Simulation summary

According to r²SCAN, K2Si2O5 [P21/c, #14] has a total moment μ_tot of 0.00 μB per formula unit. At the r2SCAN+rVV10 level, CaIn2As2Se2S2 [R-3m, #166] shows a total spin moment per formula unit of 0.00 μB.